Ca$_2$Pt$_6$AlB (space group R$\bar{3}$m, no. 166) was studied in r2SCAN, where its C11 equals 238 GPa, its C12 equals 92.5 GPa, its C13 equals 115 GPa, its C33 equals 200 GPa, its C44 equals 56.0 GPa and its C14 equals -19.3 GPa. Within r2SCAN, YbPdF4 (space group I4/mcm) is found to have a linear pressure coefficient of E$_g$ of 1.6 meV/GPa, a computed band gap volume deformation potential of -0.17 eV, a computed hydrostatic deformation potential of the lowest direct gap (dE/d ln V) of -0.17 eV and a modulus of hydrostatic compression of 104 GPa. Within PBEsol, MgNi$_2$Al (space group P6$_3$/mmc, no. 194) is found to have a lowest ω$_{opt}$(Γ) (< 0 if imaginary) of 109.2 cm⁻¹, a ρ$_{ab}$ (phonon-limited, 300 K) of 8.667 μΩ cm, a phonon-limited resistivity along the c axis at 300 K of 12.25 μΩ cm, an electron-phonon coupling strength λ of 0.313 and an electronic MFP λ$_e$ (T = 300 K) of 10.22 nm. Within r2SCAN+U, KMn$_2$FeO$_6$ (space group Cmcm, no. 63) (remark: the magnetic order is undecided) is found to have a maximum local magnetic moment of 3.96 μ_B, a μ_0M_s of 0.00 T and a magnetic energy difference ΔE = E$_{other}$ − E$_{FM}$ (lowest-energy other order) of -40 meV per magnetic atom. Experiment gives YPd (phase not stated) a formation enthalpy of -190 kJ/mol (298 K, high temperature calorimetry). YPd (space group Pm-3m) was studied in r2SCAN, where its E$_f$ equals -0.89 eV/atom. Within r2SCAN, Ca4Ag3Au2 (space group P-3m1) is found to have a plasma energy of 4.19 eV, a root-mean-square Fermi velocity of 6.09 ×10⁵ m/s, a figure of merit ρ$_{0λ}$ of 18.1 ×10⁻¹⁶ Ω m², a smallest principal plasma frequency of 3.72 eV, a largest principal value of ω$_p$ of 4.40 eV and a resistivity–mean free path product along the best axis of 16.8 ×10⁻¹⁶ Ω m². Within r2SCAN with HSE06 band edges, interstitial H in ordered MgSe$_{0.5}$S$_{0.5}$ (space group P3m1, no. 156) is found to have a (+1/−1) level relative to the valence band maximum of 2.29 eV and a (+1/−1) level's depth below the conduction band minimum of 1.56 eV. A vacant Ca site in Ca$_4$AsPO (space group I4mm, no. 107) (site 4b at 0 0.5 0.17, in the growth that favours it most) was studied in r2SCAN with HSE06 band edges (remark: further charges may be stable), where its E$_f$(q = +4, E$_F$ = E$_{VBM}$) equals 3.09 eV, its E$_f$(q = -1, E$_F$ = E$_{VBM}$) equals 2.79 eV and its E$_f$(q = -2, E$_F$ = E$_{VBM}$) equals 2.85 eV. Cr$_2$CP$_2$ (space group C2/m, no. 12) (on the lattice of V2CP2) was studied in LDA, where its density of states within about 0.2 eV of the Fermi energy equals 0.899 states/eV per atom. Gd3ZnAlS7 (space group P63) was studied in r2SCAN, where its Weiss constant θ equals -5.6 K. Sc vacancy in wolframite-type ScNbO4 (space group P2/c) was studied in HSE06 (remark: further charges may be stable), where its (+2/+1) level relative to the valence band maximum equals 1.56 eV, its (+2/+1) level's depth below the conduction band minimum equals 3.65 eV, its (+1/−3) level relative to the valence band maximum equals 1.69 eV and its (+1/−3) level's depth below the conduction band minimum equals 3.52 eV. Within r2SCAN, Pb$_2$As$_2$O$_7$ (space group C2/m, no. 12) is found to have an E$_f$ of -1.39 eV/atom.